First-principles data

compound & symmetry & theory & result \\
\hline
Cu3Au-type Zr$_{3}$In & - & r2SCAN meta-GGA & current spin polarization P (majority minus minority) 0.00 %; lowest plasma frequency ω$_{p}$ along any direction 3.81 eV; ħω_p (largest principal component) 3.81 eV; ρλ product 14.8 10⁻¹⁶ Ω m²; ρλ along the best axis 14.8 10⁻¹⁶ Ω m²; ρ × λ (worst-case axis) 14.8 10⁻¹⁶ Ω m² \\
monoclinic Bi$_{3}$TeSe$_{6}$ & P2$_{1}$/m & r2SCAN+rVV10 & current spin polarization P (majority minus minority) 0.00 %; Fermi velocity (RMS average) 8.64 10⁵ m/s; lowest plasma frequency ω$_{p}$ along any direction 0.16 eV; ρλ product 134.2 10⁻¹⁶ Ω m²; ρλ along the best axis 45.3 10⁻¹⁶ Ω m²; ω$_{p}$,a 0.25 eV \\
L12 ScIn$_{3}$ & - & r2SCAN meta-GGA & current spin polarization P (majority minus minority) 0.00 %; lowest plasma frequency ω$_{p}$ along any direction 6.17 eV; ħω_p (largest principal component) 6.17 eV; ρλ product 11.4 10⁻¹⁶ Ω m²; ρλ along the best axis 11.4 10⁻¹⁶ Ω m²; ρ × λ (worst-case axis) 11.4 10⁻¹⁶ Ω m² \\